Simulation summary

With r²SCAN, we obtain for Ca2Au6Si (Fm-3m) a field gradient Vzz (Ca) of 0.00 ×10²¹ V/m² and a field gradient Vzz (Si) of 0.00 ×10²¹ V/m².
Calculations on PdAlCr4S8 (I-4m2) with r²SCAN yield a mean on site force constant (Pd) of 114 N/m, a mean on site force constant (Al) of 167 N/m, a mean on site force constant (Cr) of 185 N/m and a mean on site force constant (S) of 163 N/m.